{"formula": "Lu3Os2Ga9 intermetallic", "sg": "Immm", "case": "(100) face", "xc": "r2SCAN meta-GGA", "surface formation energy [J/m^2]": 1.42}
{"formula": "rubidium lithium fluoride RbLi2F3", "sg": "I4/mmm", "xc": "DFT (PBEsol)", "cell volume per atom [Å³ per atom]": 12.1}